Calculated properties

Within r2SCAN+rVV10, AsBaNSr2 (P4/mmm) is found to have a bulk modulus K of 50 GPa.
AsCa8P5 (I-4) was studied in r2SCAN meta-GGA, where its bulk modulus K equals 52 GPa.
ZnNiAs2O7 (P21/c) was studied in r2SCAN+U, where its bulk modulus K equals 115 GPa.
Ga4La3Zn4 (Immm) was studied in r2SCAN meta-GGA, where its bulk modulus K equals 72 GPa.
Within DFT (PBEsol), Zr4PtGa (I422) is found to have a bulk modulus K of 132 GPa.
Within r2SCAN+U, Cu16O32TaY7 (P1) is found to have a bulk modulus K of 148 GPa.
Within r2SCAN+rVV10, AlInN2 (Pna2_1) is found to have a bulk modulus K of 177 GPa.
Within r2SCAN+U, K3O8V3 (P-3m1) is found to have a bulk modulus K of 60 GPa.
Within r2SCAN meta-GGA, CoFe2Ga4 (C2/m) is found to have a bulk modulus K of 120 GPa.
Within r2SCAN meta-GGA, CuNi3O6 (Cmmm) is found to have a bulk modulus K of 222 GPa.
NiAgZn5 (P4/mmm) was studied in MACE-MPA-0 (machine-learned potential), where its bulk modulus K equals 82 GPa.
Within r2SCAN meta-GGA, Ge3Nb2Zr3 (P6_3/mcm) is found to have a bulk modulus K of 148 GPa.
Au2NbTa (Cmm2) was studied in PET-OMat-S (machine-learned potential), where its bulk modulus K equals 157 GPa.
L-LiO8Ta3 was studied in r2SCAN+rVV10, where its bulk modulus K equals 126 GPa.
Ba4OP2 (I4/mmm) was studied in r2SCAN+rVV10, where its bulk modulus K equals 47 GPa.
MgNd2O6Ti (P2_1/c) was studied in r2SCAN meta-GGA, where its bulk modulus K equals 167 GPa.
Zr2Co3Ni (R-3m) was studied in r2SCAN meta-GGA, where its bulk modulus K equals 159 GPa.
Br3Co2I (P222_1) was studied in r2SCAN+U, where its bulk modulus K equals 9 GPa.
Ca2P2Pd5 (P4/mmm) was studied in r2SCAN meta-GGA, where its bulk modulus K equals 119 GPa.
SmPd2Al3 (P6/mmm) was studied in r2SCAN meta-GGA, where its bulk modulus K equals 121 GPa.
Within DFT (PBEsol), AlGaSb2 (P2/m) is found to have a bulk modulus K of 50 GPa.
Within r2SCAN meta-GGA, Mo3PdTi4 (Pmmm) is found to have a bulk modulus K of 180 GPa.
Ta3W4 (I4/mmm) was studied in r2SCAN meta-GGA, where its bulk modulus K equals 265 GPa.
Within DFT (PBEsol), AuInN2Zr4 (P-6m2) is found to have a bulk modulus K of 158 GPa.